DFT results

RaPo (Fm-3m) was studied in Slack's formula on r²SCAN's elastic constants, where its κ$_{lat}$ at 300 K from Slack's equation equals 4.3 W/(m·K). BiCsGeO$_{4}$ (P2$_{1}$/m, no. 11) was studied in r2SCAN, where its number of 5p electrons per cesium atom in filled states equals 5.9, its DOS-weighted average of E − E$_{VBM}$ over occupied Cs 5p states equals -6.68 eV, its number of 6s electrons per bismuth atom in filled states equals 1.7, its DOS-weighted average of E − E$_{VBM}$ over occupied Bi 6s states equals -8.11 eV, its number of 6p electrons per bismuth atom in filled states equals 1.4 and its DOS-weighted average of E − E$_{VBM}$ over occupied Bi 6p states equals -3.22 eV.